Calculated properties

formula & space group & case & functional & result & observed \\
\hline
tetragonal LiAuIn2Te4 & No. 121 & - & r²SCAN+rVV10 & gold 5d occupation number per atom 9.8; normalized first moment of the occupied Au 5d projected density of states about the VBM -3.48 eV; indium 5s occupation number per atom 1.1; normalized first moment of the occupied In 5s projected density of states about the VBM -6.15 eV; indium 5p occupation number per atom 1.7; tellurium 5s occupation number per atom 1.7 & - \\
monoclinic Ni5CoBr12 & No. 12 & - & r²SCAN+U+rVV10 & mean atomic volume 23.9 Å³ per atom & - \\
YCuO3 & Pnma & - & r2SCAN meta-GGA & largest phonon frequency in the Brillouin zone 667 cm-1; highest longitudinal-optic mode frequency at the Brillouin zone centre 667 cm-1; mean phonon frequency 348 cm-1; Debye temp. (from avg. phonon frequency) 668 K; largest gap in the vibrational density of states (VDOS) 0 cm-1; vibrational zero-point energy 64.7 meV atom⁻¹ & - \\
tetragonal Ni2TaAl & No. 123 & - & DFT-LDA & computed Eg 0.00 eV & Ni2TaAl (Heusler, Fm-3m): band gap 0 eV (a metal, no gap) \\
orthorhombic ZrTaSi & No. 69 & - & HSE06 hybrid DFT & average DOS within approximately ±0.2 eV of the Fermi level 0.473 states/eV per atom & - \\
monoclinic Na2TlNp3Te6 & No. 12 & - & r²SCAN+rVV10 & main component Vzz of the EFG tensor at Na -0.096 ×10²¹ V/m²; sodium electric field gradient (EFG) asymmetry parameter 0.25; Na quadrupolar coupling magnitude 0.240 MHz; highest pure quadrupole resonance frequency of sodium 0.121 MHz; main component Vzz of the EFG tensor at Tl -1.09 ×10²¹ V/m²; thallium electric field gradient (EFG) asymmetry parameter 0.27 & - \\
orthorhombic LaCu2Ga5 & No. 71 & (121) facet & r2SCAN meta-GGA & γ_surf 0.92 J/m2 & - \\
orthorhombic CaGd2O4 & No. 62 & - & r2SCAN meta-GGA & elastic constant C44 65.3 GPa; elastic constant C55 58.4 GPa; elastic constant C66 47.7 GPa & - \\
cubic NbW2Mo & No. 225 & - & r2SCAN meta-GGA & spectral reflectance R(λ) at 450 nm 55 %; spectral reflectance R(λ) at 550 nm 56 %; spectral reflectance R(λ) at 633 nm 60 %; spectral reflectance R(λ) at 650 nm 61 % & - \\
ZnTiN2 & I-42d & - & r2SCAN meta-GGA & Frohlich constant for electrons 0.723; electron polaron binding energy Ep 64 meV; polaronic electron mass 0.84 m_0; valence-band Fröhlich constant 0.864; hole polaron binding energy 76 meV; m* (hole polaron) 1.2 m_0 & - \\
orthorhombic TaVB & No. 62 & - & r2SCAN meta-GGA & real part ε1 of the complex permittivity for 633 nm light 3.5; imaginary part of the relative permittivity at 633 nm 23 & - \\
tetragonal Mn2NiAl3 & No. 123 & (101) facet, 8.0 Å film & PBEsol+DMFT & maximum PM-phase persistent d-shell moment 3.652 μB; max. d-shell μ_inst 3.764 μB & - \\
tetragonal Mn7Pd9 & No. 139 & (111) facet & r2SCAN meta-GGA & E_vac − EF 4.56 eV & - \\
trigonal Ba3Nb2VO9 & No. 164 & - & r²SCAN+U & ΔEf -3.21 eV/atom & - \\
tetragonal YRhSbO & No. 129 & - & r2SCAN meta-GGA & bulk elastic modulus 94 GPa & - \\
Fe4Al3Si & I4/mmm & - & r2SCAN meta-GGA & shear modulus G 80 GPa; Young's modulus 191 GPa & - \\